Calculated properties

[HSE06 + spin-orbit coupling] Ag2MgGeTe4 (I-42m, #121): intrinsic electrical conductivity divided by the relaxation time at 300 K = 5.6e-06 ×10¹⁸ per Ω m s, intrinsic electrical conductivity divided by the relaxation time at 600 K = 0.0065 ×10¹⁸ per Ω m s, intrinsic electrical conductivity divided by the relaxation time at 900 K = 0.098 ×10¹⁸ per Ω m s
[r2SCAN + spin-orbit coupling] MgSiAsP (Cc): intrinsic σ/τ along the most conductive axis at 900 K = 0.00044 ×10¹⁸ per Ω m s, intrinsic conductivity per relaxation time σ/τ at 900 K along the second most conductive axis = 0.00042 ×10¹⁸ per Ω m s, electrical conductivity divided by relaxation time (undoped, third-best conducting axis, 900 K) = 0.00041 ×10¹⁸ per Ω m s